Calculated properties

| crystal | theory | remark | density [g/cm³] |
|---|---|---|---|
| amorphous In56Mg24Si20 oxide | r²SCAN+rVV10 | a learned potential made the glass | 5.29 |